| Formula | Symmetry | Functional | Direct absorption at 589 nm [per μm] | Efficiency of an ideal solar cell 0.5 μm thick by direct absorption [%] |
|---|---|---|---|---|
| CuIn5S8 | F-43m | r2SCAN shifted to the HSE06 gap | 1.3 | 20.8 |